Simulation summary

According to DFT-r2SCAN, Sc₃GeS₂ in Immm has a volume per atom of 18.8 Å³ per atom.

At the HLE17 level, ordered CaSn₂Se₁.₅S₁.₅ in P2/m (SL with (m, n) = (1, 1)) shows a directional harmonic mean hole mass ⟨1/m_h*⟩⁻¹ of 0.264 mₑ.

According to r²SCAN+rVV10, C₃₆H₁₂F₄N₄ in P1̄ has a Bader partial charge averaged over C sites of 0.18 e, a Bader partial charge averaged over H sites of 0.09 e, a Bader partial charge averaged over N sites of -1.21 e and a Bader partial charge averaged over F sites of -0.67 e.

At the DFT (LDA) level, CdCs₂O₂ in I4/mmm (at the lattice parameters of Rb₂CdO₂) shows a calculated band gap E_g of 1.74 eV.